Calculated properties

Ag₂ScInS₄ (I4̄) was studied in r2SCAN, where its elastic constant (C16) equals -0.2 GPa.
The (110) surface of MgNbCo₂ (Fm3̄m) (6.3 Å thin film) was studied in LDA, where its work function equals 4.7 eV.
LaAuOSe (Cmme) (at 300 K) was studied in r2SCAN, where its lattice thermal conductivity equals 2.8 W/(m K), its isotopically pure lattice thermal conductivity equals 2.8 W/(m K), its lattice thermal conductivity in 100 nm grains equals 2.3 W/(m K), its lattice thermal diffusivity equals 1.5 mm²/s, its isochoric heat capacity equals 1.84 MJ/(m³ K) and its heat capacity weighted anharmonic linewidth percent of frequency equals 3.0.
Tl₂PdF₅ (P4/mmm) was studied in r2SCAN, where its sizes of spin moments (with spin-orbit coupling, Pd) equals 0.39 μB.
NbPd2Sn (Fm-3m) was studied in TPSS, where its density of states within about 0.2 eV of the Fermi level equals 0.696 states/eV per atom and its mean Fermi velocity equals 3.893 10⁵ m/s.
Fe₉S₈ (Fm3̄m) was studied in r2SCAN, where its formation energy equals -0.5 eV per atom.
Within r2SCAN, Ni₆Pd₂N (Fm3̄m) is found to have a net magnetic moment of 0.5 μB per atom.
Hᵢ in K₂LiAlP₂ (Ibam) (at the allowed chemical potentials that minimize its formation energy) was studied in r2SCAN with HSE06 band edges, where its formation energy with Fermi level in mid gap equals 1.61 eV.